DFT results

When NiTc2O8 [P213] is calculated with r2SCAN+U (remark: the magnetic order is undecided), the magnetic moment is 0.00 μB/formula unit.
We ran r²SCAN on ScWN3 (scandium tungsten nitride) [R3c] and found that its magnetic moment is 0.00 μB/formula unit.
We ran r²SCAN on CoMnO3 [R-3] and found that its magnetic moment is 0.00 μB/formula unit.
When CaNdTe2 (calcium neodymium telluride) [P4/nmm] is calculated with r²SCAN (remark: 4f moments left out), the magnetic moment is 0.00 μB/formula unit.
We ran GGA-PBEsol on CsAg7Bi8F32 (cesium silver bismuth fluoride) [I4/mmm] and found that its magnetic moment is 0.00 μB/formula unit.
We ran r²SCAN on Ni3Cu3Te (nickel copper telluride) [C2/m] (remark: the magnetic order is undecided) and found that its magnetic moment is 0.32 μB/formula unit.
We ran r²SCAN on TaV2Au2C2 (tantalum vanadium gold carbide) [P6_3/mmc] and found that its magnetic moment is 0.00 μB/formula unit.
We ran r²SCAN on Co2Zn2Nb2O9 [P-3c1] (remark: another spin order may be lower) and found that its magnetic moment is 6.0 μB/formula unit.
When arsenopyrite-type FeSbS is calculated with r²SCAN, the magnetic moment is 0.00 μB/formula unit.
When BiZr2NbO8 (bismuth zirconium niobium oxide) [P-1] is calculated with r2SCAN+rVV10, the magnetic moment is 0.00 μB/formula unit.
We ran r2SCAN+rVV10 on ZrTiSe4 (zirconium titanium selenide) [P2/m] and found that its magnetic moment is 0.00 μB/formula unit.
We ran r²SCAN on MoPdAg2 [C2/m] and found that its magnetic moment is 0.00 μB/formula unit.
When AlV3O6 (aluminum vanadium oxide) [R3] is calculated with HISS (remark: not the ground state), the magnetic moment is 6.0 μB/formula unit.
When GaSiO3 [P2_1] is calculated with GGA-PBEsol, the magnetic moment is 0.00 μB/formula unit.
When KAg3Te2 [P321] is calculated with r2SCAN+rVV10, the magnetic moment is 0.00 μB/formula unit.
We ran r²SCAN on V2Ti4Sc2La2Sr5Sb2O17 [I4/mmm] and found that its magnetic moment is 0.72 μB/formula unit.
When HfNTe [C2/m] is calculated with r²SCAN, the magnetic moment is 0.00 μB/formula unit.
When AgPb2Nb3O10 (silver lead niobium oxide) [I4_1/amd] is calculated with r²SCAN, the magnetic moment is 0.00 μB/formula unit.
When Heusler GaTiFe2 is calculated with r²SCAN, the magnetic moment is 1.0 μB/formula unit.
We ran r²SCAN on lutetium oxychloride (LuOCl) [C2/m] and found that its magnetic moment is 0.00 μB/formula unit.
We ran r2SCAN+rVV10 on EuAtCl [Pnma] and found that its magnetic moment is 7.00 μB/formula unit.
When Cs3TlTe2O6 [Cm] is calculated with HSE, the magnetic moment is 0.00 μB/formula unit.
We ran HSE on BaCaSn intermetallic [Pnma] and found that its magnetic moment is 0.00 μB/formula unit.
We ran r²SCAN on Y3BiO3 (yttrium bismuth oxide) [Pm-3n] and found that its magnetic moment is 0.00 μB/formula unit.